First-principles data

At the PBEsol level, TiNi2Pt (space group Fm-3m) shows a volume of 12.7 Å^3/atom.